[rev-vdW-DF2] Al2Ga4SeS5 in Cm: hole mass (harmonic mean over directions) = 0.415 m_e
[r2SCAN meta-GGA] Mg2Ga2O5 in P63/mmc (remark: doubtful): hole mass (harmonic mean over directions) = 3.094 m_e
[r2SCAN meta-GGA] SrCuInS3 in Cmcm (remark: doubtful): hole mass (harmonic mean over directions) = 1.051 m_e
[r2SCAN+D3(BJ)] RbH2I in Pmmn (remark: doubtful: it relaxed to a cell whose proportions differ from the given one's by over 8%): hole mass (harmonic mean over directions) = 1.844 m_e
[LAK] MgGeS3 in Pnma: hole mass (harmonic mean over directions) = 0.494 m_e, median energy of the optical transitions = 4.208 eV
[optPBE-vdW] SrCu2Te2 in I4/mmm: hole mass (harmonic mean over directions) = 0.473 m_e
[vdW-DF3-opt2] B2NP in P-4m2: hole mass (harmonic mean over directions) = 0.321 m_e, shear modulus (Hill average) = 208.4 GPa, Young's modulus (Hill average) = 480.1 GPa, elastic constant C11 = 511.5 GPa, elastic constant C12 = 51.26 GPa
[r2SCAN+rVV10] C4HN5 in P21/c: hole mass (harmonic mean over directions) = 5.160 m_e